First-principles data

r²SCAN+rVV10 run on NaCu9 [P-3] finished: mean surface energy of the equilibrium shape = 0.48 J/m², share of the equilibrium shape on its main form of face = 76 %, flatness of the equilibrium shape = 6.02, elongation of the equilibrium shape = 1, sphericity of the equilibrium shape = 0.56, formation energy of a 5 nm particle = 0.160 eV per atom
PBEsol run on AgAlS2 [P-4m2] finished: lowest optical phonon at the zone centre (negative if imaginary) = 64.70 cm⁻¹